{"compound": "Ga3Ag2", "space_group": "P-3m1, trigonal", "method": "MACE-MPA-0 (machine-learned potential)", "cell volume [Å³]": 98.23, "number of formula units Z": 1}